Computed values

## InTiCo₂ (P6₃/mmc, No. 194)
r²SCAN results
rigidity modulus: 49 GPa
modulus of elasticity in tension: 132 GPa

## TeOF₂ (P2₁, No. 4)
r²SCAN results
highest polar longitudinal optical phonon frequency: 819 cm-1

## GaPd₂NaSe₄ (Pmmn, No. 59)
HSE results
calculated electronic band gap: 1.21 eV

## PbS₃ (P2₁/m, No. 11)
r2SCAN+rVV10 shifted to the HSE06 gap results
calculated E_onset − Eg: 0.10 eV
photon energy at which the direct absorption coefficient reaches 10 μm⁻¹: 1.48 eV
direct-transition absorption coefficient α(589 nm): 29 per μm
ideal PCE at 0.5 μm absorber thickness (direct transitions only): 17.9 %

## BaSrAuBi (F-43m)
EV93 results
birefringence n∥ − n⊥ relative to the optic axis: 0.000

## Fm-3m CaF2(111) on Fm-3m ScN(100)
r2SCAN+rVV10 with HSE06 band edges results
valence-band edge of the film above that of the substrate: -6.04 eV
conduction-band edge of the film above that of the substrate: 2.53 eV

## SnTi₂GeO₈ (Cmmm, No. 65)
GW (G₀W₀@r2SCAN) results
calculated lowest direct band-gap energy E_dir: 3.191 eV

## paraguanajuatite (Bi₂Se₃)
vdW-DF3-opt2 results
enthalpy of formation: -0.38 eV/atom
experiment: formation enthalpy -33.9 kcal/mol (298 K, vapour pressure)

## Ca₂GeO₄ (Fddd, No. 70), free carriers (electrons)
r2SCAN with spin–orbit coupling results
thermopower S with 1e+18 carriers/cm³ at 300 K: -387 μV K⁻¹
thermopower S with 1e+19 carriers/cm³ at 300 K: -198 μV K⁻¹
thermopower S with 1e+20 carriers/cm³ at 300 K: -61 μV K⁻¹

## BaMn(PO4)F2 (P21/c)
r2SCAN+U results
square root of the per-axis mean-square displacement (MSD) of Ba at 298 K: 0.099 angstrom
square root of the per-axis mean-square displacement (MSD) of Mn at 298 K: 0.078 angstrom
square root of the per-axis mean-square displacement (MSD) of P at 298 K: 0.081 angstrom
square root of the per-axis mean-square displacement (MSD) of O at 298 K: 0.108 angstrom
square root of the per-axis mean-square displacement (MSD) of F at 298 K: 0.114 angstrom

## CdSbS2Br (C2/m)
r²SCAN results
calculated direct band gap: 1.88 eV
calculated band gap with SOC: 1.82 eV

## Mo6NiGa (Pm-3)
r²SCAN results
electronic density of states near the Fermi level (within about 0.4 eV): 0.738 states/eV per atom